HSE06 run on ordered Ga0.75Al0.25P (space group No. 215) finished: calculated energy band gap = 2.29 eV
r2SCAN run on VCoIr6 (space group P4/mmm) finished: electric field gradient V_zz at V = -0.41 ×10²¹ V/m², V quadrupolar asymmetry parameter η_Q = 0.00, unsigned quadrupole coupling constant (QCC) of V = 0.521 MHz, highest V NQR frequency = 0.112 MHz, Co quadrupolar asymmetry parameter η_Q = 0.00
HSE06 run on CsNaCeO3 (space group P21/m) finished: calculated lowest direct bandgap = 4.20 eV, calculated energy gap including spin-orbit interaction = 4.04 eV, calculated SOC-corrected minimum direct gap = 4.08 eV
r2SCAN run on Mg4RhPt2Au (space group R-3m) finished: N(E_F) = 0.46 per eV per atom
r²SCAN+rVV10 run on Li2B2O4(OH)4 (space group P21/c), at 300 K finished: grain-interior phonon thermal conductivity parallel to b at 100 nm grain size = 2.9 W m⁻¹ K⁻¹, phonon thermal conductivity in the c direction inside one 100 nm grain = 2.9 W m⁻¹ K⁻¹
r²SCAN + SOC run on C23H34O3 (space group No. 1) finished: E_g (r2SCAN+SOC) = 3.80 eV
PET-OMat-S (machine-learned potential) run on Ta2W3Sn (space group No. 65) finished: Hill shear modulus = 57.75 GPa, E_VRH = 159.5 GPa, Hill-averaged Poisson ratio = 0.381, aggregate compressional wave velocity V_P = 4.283 km s⁻¹, speed of sound (shear waves, polycrystal) = 1.880 km s⁻¹, Debye characteristic temperature from elastic data = 243.5 K
r2SCAN run on AgTeO4 (space group No. 66) finished: formation energy relative to the convex hull = 80 meV/atom, atomisation energy per atom = 3.40 eV/atom, crystallographic density D_x = 5.70 g cm⁻³, E_form (SOC) = -0.634 eV/atom
r2SCAN run on ScCd7 (space group No. 63) finished: N(E_F) = 0.42 per eV per atom
r²SCAN+U run on MgNiPtO4 (space group No. 74) finished: average Mg Bader charge = 1.75 e, average Ni Bader charge = 1.32 e, average Pt Bader charge = 1.59 e, average O Bader charge = -1.17 e
r2SCAN run on Sr2RhO4 (space group I4/mmm) finished: N(E_F) = 0.30 per eV per atom
r²SCAN+rVV10 run on Sr3Ce2ThBi6 (space group C2/m) finished: largest sphere-integrated spin magnetic moment = 0.71 μB
r2SCAN run on CaPd5In2 (space group No. 139) finished: Re(ε) at 633 nm = -6.9, imaginary permittivity ε″ at 633 nm = 15
r2SCAN run on Ti6FeZn2 (space group No. 189) finished: number of electrons in occupied 3d states per Ti atom = 3.0, mean energy of the filled titanium 3d states measured from the Fermi level = -1.28 eV, number of electrons in occupied 3d states per Fe atom = 7.0, mean energy of the filled iron 3d states measured from the Fermi level = -2.17 eV, number of electrons in occupied 3d states per Zn atom = 9.9, mean energy of the filled zinc 3d states measured from the Fermi level = -7.04 eV
r²SCAN+rVV10 run on PdSe2O5 (space group No. 15), (110) facet, SeO-terminated, with 2 O beneath, from the bulk band edges finished: conduction band minimum below the vacuum level = 4.00 eV
PBEsol run on La2W2O9 (space group P-1), Cd substituting for La (site 2 of 2), 1 in 4 finished: substitution energy E_sub = 8.99 eV
r²SCAN + SOC run on Cd2ZnTe2Se (space group No. 36), hole carriers finished: peak relaxation-time-normalized power factor at 300 K with S at least 100 μV K⁻¹ in absolute value = 4.7 ×10¹⁰ W/(m K² s)
r²SCAN+rVV10 run on Ag2Bi2Al2S3Cl8 (space group No. 190) finished: elastic stiffness constant C11 = 44.8 GPa, elastic stiffness constant C12 = 30.3 GPa, elastic stiffness constant C13 = 9.5 GPa, elastic stiffness constant C33 = 39.1 GPa, elastic stiffness constant C44 = 7.1 GPa
r²SCAN+rVV10 run on CeScSb (space group No. 139) finished: electric field gradient V_zz at Sc = -1.57 ×10²¹ V/m², Sc quadrupolar asymmetry parameter η_Q = 0.38, unsigned quadrupole coupling constant (QCC) of Sc = 8.35 MHz, highest Sc NQR frequency = 1.76 MHz, electric field gradient V_zz at Sb = 0.92 ×10²¹ V/m², Sb quadrupolar asymmetry parameter η_Q = 0.00
r2SCAN run on ZrVGa (space group No. 62) finished: unsigned quadrupole coupling constant (QCC) of V = 2.79 MHz, highest V NQR frequency = 0.594 MHz, electric field gradient V_zz at Ga = 4.40 ×10²¹ V/m², Ga quadrupolar asymmetry parameter η_Q = 0.26, unsigned quadrupole coupling constant (QCC) of Ga = 18.2 MHz, highest Ga NQR frequency = 9.19 MHz
r²SCAN+rVV10 run on Fm-3m TbAs(100) on F-43m GaP(110) finished: shortest interatomic distance across the interface = 2.35 Å, interface dipole (ID) = -0.73 eV
r²SCAN+rVV10 run on ZrSeSI2 (space group No. 2) finished: electron effective mass parallel to the layers = 5.8 m_0, n-type DOS effective mass = 7.0 m_0, effective density of states at the conduction band edge at 300 K = 4.6e+20 cm^-3, gap to the next-higher conduction band = 0.72 eV, effective mass (holes) = 1.2 m_0, in-plane hole effective mass = 1.6 m_0
r2SCAN run on Ba2CaB6O12 (space group R-3c) finished: 1D u_rms(Ba) at 0 K = 0.039 Å, 1D u_rms(Ca) at 0 K = 0.048 Å, 1D u_rms(B) at 0 K = 0.057 Å, 1D u_rms(O) at 0 K = 0.064 Å
r2SCAN run on YbMgNiH4 (space group No. 198) finished: electric field gradient V_zz at Mg = 2.45 ×10²¹ V/m², Mg quadrupolar asymmetry parameter η_Q = 0.00, unsigned quadrupole coupling constant (QCC) of Mg = 11.8 MHz, highest Mg NQR frequency = 3.54 MHz, electric field gradient V_zz at Ni = -2.07 ×10²¹ V/m², Ni quadrupolar asymmetry parameter η_Q = 0.00
r²SCAN+rVV10 run on NaAc3S4 (space group No. 221) finished: enthalpy of formation = -2.23 eV/atom
r2SCAN run on Sc3TaAl8 (space group R3m) finished: bulk modulus K = 110 GPa
r²SCAN+U run on Na2CuNiF6 (space group P21/c) finished: calculated lowest direct bandgap = 2.70 eV
r2SCAN run on Mg2Ge2As3P (space group No. 5) finished: enthalpy of formation = -0.37 eV/atom
the study of doping limits (r²SCAN+rVV10, against HSE06's band edges) run on Ga2GeTe (space group No. 122) finished: CBM energy minus n-type Fermi-level pinning energy = 0.40 eV, p-type Fermi level limit above E_v = -0.17 eV
PBEsol+D3(BJ) run on ordered Cs1.5Rb0.5Se (space group No. 115) finished: direction-averaged optical dielectric constant = 3.551, mean long-wavelength refractive index = 1.885, optical anisotropy Δn (n_e − n_o) = 0.000
r2SCAN run on Gd2TiO5 (space group No. 62) finished: n-type DOS effective mass = 4.6 m_0, effective density of states at the conduction band edge at 300 K = 2.5e+20 cm^-3, energy of the next same-spin conduction band above the lowest conduction band = 0.01 eV, effective mass (holes) = 2.7 m_0, m_h* (DOS) = 5.9 m_0, effective valence band density of states (300 K) = 3.6e+20 cm^-3
r2SCAN run on TiTa2Ru (space group No. 139) finished: free-carrier plasma energy without interband screening = 5.12 eV, unscreened plasma energy (minimum over polarisation directions) = 3.31 eV, position of the lowest plasmon resonance = 10.16 eV, solar absorptivity of the opaque material = 39 %, visible transmittance T_vis at a film thickness of 10 nm = 19 %, width of the energy range where the principal components of Re ε differ in sign = 0.00 eV